Simulation summary

Q: What does r2SCAN give for Th3PuN6 (P-1)?
A: The magnetic moment per formula unit is 0.00 μB.

Task: estimate the r2SCAN+rVV10 result for Ca2PbSnTe4 (P4/mmm).
Answer: total spin moment 0.00 μB/formula unit

Q: What does r2SCAN+rVV10 give for orthorhombic PbHfS3 (No. 62)?
A: The net magnetic moment is 0.00 μB/formula unit.

Q: What does PBE give for orthorhombic TiMnGa2 (No. 65) (remark: another spin order may be lower)?
A: The net moment is 2.16 μB/formula unit.

Task: estimate the revTPSS result for WVS4 (Cmmm) (remark: another spin order may be lower).
Answer: net magnetic moment 0.77 μB per formula unit

Task: estimate the r2SCAN+rVV10 result for Cd4MnSe5 (I-4).
Answer: magnetic moment 0.00 μB per formula unit

Q: What does r2SCAN give for tetragonal YMg2 (No. 139)?
A: The magnetic moment is 0.00 μB per formula unit.

Q: What does r2SCAN+rVV10 give for Cs2ZnGeCl6 (R3m)?
A: The net magnetic moment is 0.00 μB/formula unit.